{"formula": "SrB4S7", "sg": "Pmn21", "xc": "DFT (r2SCAN)", "electron band mass [m_0]": 0.69}
{"formula": "NaInGe2Cl8", "sg": "P-1", "xc": "r²SCAN+rVV10 shifted to the HSE06 gap", "RI at 589 nm (vibration direction 49° from a)": 1.93, "index of refraction at 24° to the b-axis for a wavelength of 589 nm": 2.00, "RI at 589 nm (vibration direction 43° from a)": 2.05}
{"formula": "orthorhombic gadolinium orthoaluminate", "xc": "PBE+D3", "elastic constant C33 [GPa]": 367, "elastic constant C44 [GPa]": 136, "elastic constant C66 [GPa]": 150}
{"formula": "Hf2ZrVZn2Ga2", "sg": "C222", "xc": "DFT-PBEsol", "density of electronic states g(E) within roughly 0.4 eV on either side of the Fermi level [states/eV per atom]": 0.687, "arithmetic mean of the Voigt and Reuss shear moduli [GPa]": 58.68, "E_Hill [GPa]": 152.6, "maximum zone-centre vibrational frequency of the computational cell [cm^-1]": 243.3, "E_mix (ref. HfZrZnGa and HfVZnGa, both I-4m2) [meV/atom]": 25.64, "ν (Hill average)": 0.300}
{"formula": "Sr2BiInO6", "sg": "P21/c", "case": "electrons as charge carriers", "xc": "r²SCAN + SOC", "thermopower at 600 K for a doping level of 1e+18 cm⁻³ [μV K⁻¹]": -502, "thermopower at 600 K for a doping level of 1e+19 cm⁻³ [μV K⁻¹]": -306, "thermopower at 600 K for a doping level of 1e+20 cm⁻³ [μV K⁻¹]": -130}
{"formula": "PdTeSe", "sg": "P21/m", "xc": "DFT (r2SCAN)", "number of electrons in occupied 4d states per Pd atom": 9.0, "DOS-weighted average of E − E_F over occupied Pd 4d states [eV]": -3.79, "number of electrons in occupied 5s states per Te atom": 1.9, "DOS-weighted average of E − E_F over occupied Te 5s states [eV]": -11.77, "number of electrons in occupied 5p states per Te atom": 4.0, "DOS-weighted average of E − E_F over occupied Te 5p states [eV]": -3.64}
{"formula": "ordered Rb0.5K0.5I", "sg": "R-3m", "xc": "r²SCAN+rVV10 shifted to the HSE06 gap", "zero-frequency electronic refractive index": 1.71, "ε_inf": 2.93, "optical constant n at 589 nm": 1.75, "static electronic birefringence": 0.001, "Δn(589 nm)": 0.001, "reciprocal dispersive power": 27}
{"formula": "La2Zr2O7", "sg": "C2/m", "case": "La on Zr's site", "xc": "r²SCAN with HSE06 band edges", "unpaired electron count at charge +2": 1, "unpaired electron count at charge +1": 0.00, "unpaired electron count at charge 0": 1, "unpaired electron count at charge -1": 0.00}